DFT results

α-Zn₂V₂O₇ by DFT (PBEsol) (remark: doubtful) => hole effective mass mh* harmonically averaged over directions 2.064 m_e
CdMnTe₂ [Cm] by r2SCAN meta-GGA => hole effective mass mh* harmonically averaged over directions 0.353 m_e, maximum spin magnetic moment on a single atom 4.382 Bohr magnetons
Zr₂Au₂AlGa [P-4m2] by WC => hole effective mass mh* harmonically averaged over directions 0.265 m_e
AgH₂OCl [Pmma], +2% biaxial strain in the (001) plane, other dimensions held by DFT (PBEsol) (remark: doubtful) => hole effective mass mh* harmonically averaged over directions 0.961 m_e